Simulation summary

formula  symmetry  method  remark  enthalpy of formation [eV atom⁻¹]  experiment
AsPS<sub>6</sub>Sn<sub>2</sub>  R3  rVV10  -  -0.35  -
In<sub>2</sub>LiPb  P4/mmm  r2SCAN  -  -0.17  -
Co<sub>5</sub>Ge<sub>2</sub>Ni<sub>2</sub>Si<sub>2</sub>  P3m1  LDA  doubtful: it includes the strain energy of another functional's geometry  -0.28  -
NiAs-type iron monoantimonide  P6<sub>3</sub>/mmc  r2SCAN  -  0.09  formation enthalpy -10 kJ/mol
BeHg2Te3  Cmc21  r2SCAN  -  -0.27  -
C14 Laves phase NbFe2  P63/mmc  PBE+D3  -  -0.18  formation enthalpy -0.16 eV/atom (298 K)
Ba<sub>2</sub>FO<sub>3</sub>Sc  P4/nmm  AM05  doubtful: it includes the strain energy of another functional's geometry  -3.43  -
Li<sub>4</sub>P<sub>2</sub>O<sub>8</sub>·4H<sub>2</sub>O  P2<sub>1</sub>/c  r²SCAN+rVV10  -  -1.73  -